Formula & Symmetry & Theory & Result \\
\hline
CuAu8Al2 & No. 2 & r2SCAN & ρλ product along the least favorable axis 16.0 ×10⁻¹⁶ Ω m² \\
Fr2PdI2Cl4 & No. 139 & r²SCAN+rVV10 shifted to the HSE06 gap & long-wavelength index of refraction 2.58; high-frequency dielectric constant ε_∞ 6.67; double refraction at long wavelengths 1.342; optical birefringence at 589 nm 1.477; direct absorption edge (α = 1 μm⁻¹) 1.86 eV; calculated absorption onset energy minus bandgap 0.26 eV \\